Calculated properties

We ran PET-OMat-S (machine-learned potential) on Cd5 Mg1 S4 Te2 [P3m1, trigonal] and found that its unit cell volume is 345.1 Å³ and its number of atoms in the cell is 12.
When Al2 O5 Zr1 [Cmcm, orthorhombic] is calculated with DFT-LDA, the unit cell volume (32 atoms) is 346.4 Å³.
When In2 O2 Te1 [I4/mmm, tetragonal] is calculated with DFT (PBE), the unit cell volume (Z = 2) is 181.9 Å³.
When YC (yttrium monocarbide) [P6_3/mmc, hexagonal] is calculated with optB88-vdW, the unit cell volume is 66.60 Å³ and the number of atoms in the cell is 4.